{"formula": "KAlAs2O7", "sg": "P-1", "case": "holes", "xc": "HSE06+SOC", "remark": "The holes are so heavy that they may hop rather than move in bands, which the calculation assumes", "900 K Seebeck coefficient when doped to 1e+18 carriers per cubic centimeter [uV/K]": 795, "900 K Seebeck coefficient when doped to 1e+19 carriers per cubic centimeter [uV/K]": 596, "900 K Seebeck coefficient when doped to 1e+20 carriers per cubic centimeter [uV/K]": 398, "900 K Seebeck coefficient when doped to 1e+21 carriers per cubic centimeter [uV/K]": 199}
{"formula": "AgNb2", "sg": "P4/nmm", "xc": "MACE-MPA-0 (machine-learned potential)", "GH [GPa]": 44.59, "Young's modulus (Voigt–Reuss–Hill average) [GPa]": 119.3, "c11 [GPa]": 191.2, "c12 [GPa]": 117.9, "c13 [GPa]": 91.23, "c33 [GPa]": 144.2}
{"formula": "AgCuHgSiS4", "sg": "I-4", "xc": "r2SCAN meta-GGA", "principal EFG component Vzz at the Cu site [×10²¹ V/m²]": -1.97, "Cu-site field-gradient asymmetry parameter": 0.00, "size of the Cu NMR quadrupolar coupling CQ [MHz]": 10.5, "Cu NQR frequency ν_NQR (highest line) [MHz]": 5.23}
{"formula": "Ba3Ag2Zn", "sg": "Pnma", "xc": "r2SCAN meta-GGA", "dNN(Ag–Zn) [Å]": 2.71, "dNN(Ba–Zn) [Å]": 3.38}
{"formula": "wurtzite beryllium oxide", "sg": "P63mc", "case": "conduction electrons", "xc": "r2SCAN+SOC", "600 K Seebeck coefficient when doped to 1e+18 carriers per cubic centimeter [uV/K]": -516, "600 K Seebeck coefficient when doped to 1e+19 carriers per cubic centimeter [uV/K]": -320, "600 K Seebeck coefficient when doped to 1e+20 carriers per cubic centimeter [uV/K]": -141}
{"formula": "Pu2YRb3Se6", "sg": "C2/m", "xc": "r2SCAN+rVV10", "formation energy relative to the convex hull [meV/atom]": 0.0, "cohesive energy [eV per atom]": 4.43, "theoretical density [g cm⁻³]": 5.79}
{"formula": "Ga12PdY2", "sg": "P4/nbm", "xc": "r2SCAN meta-GGA", "Ga 4p PDOS per atom integrated over occupied states": 2.1, "band center ε_4p − EF of occupied Ga states [eV]": -3.91}
{"formula": "stillwellite-type barium borophosphate", "case": "free holes", "xc": "HSE06+SOC", "300 K Seebeck coefficient when doped to 1e+18 carriers per cubic centimeter [uV/K]": 609, "300 K Seebeck coefficient when doped to 1e+19 carriers per cubic centimeter [uV/K]": 412, "300 K Seebeck coefficient when doped to 1e+20 carriers per cubic centimeter [uV/K]": 226, "300 K Seebeck coefficient when doped to 1e+21 carriers per cubic centimeter [uV/K]": 78}